DFT results

ilmenite NaSbO$_3$ in R$\bar{3}$ was studied in DFT (r2SCAN), where its frequency of the most intense IR-active phonon equals 509 cm^-1, its highest infrared intensity among the vibrational modes equals 860 km/mol, its total IR intensity equals 2493 km/mol and its maximum polar LO phonon wavenumber equals 693 cm^-1. rhombohedral Gd$_2$(C$_3$H$_2$O$_6$)$_3$·6H$_2$O in R32 was studied in r²SCAN+rVV10 and HSE06, where its frequency of the most intense IR-active phonon equals 2954 cm^-1, its highest infrared intensity among the vibrational modes equals 8182 km/mol, its total IR intensity equals 63044 km/mol and its maximum polar LO phonon wavenumber equals 3608 cm^-1. Within DFT (r2SCAN), Lu2ZnO4 in C2/m is found to have a frequency of the most intense IR-active phonon of 270 cm^-1, a highest infrared intensity among the vibrational modes of 645 km/mol, a total IR intensity of 4447 km/mol and a maximum polar LO phonon wavenumber of 753 cm^-1. ErBi2O4Br in P4/mmm was studied in DFT (r2SCAN), where its frequency of the most intense IR-active phonon equals 269 cm^-1, its highest infrared intensity among the vibrational modes equals 4327 km/mol, its total IR intensity equals 6876 km/mol and its maximum polar LO phonon wavenumber equals 546 cm^-1.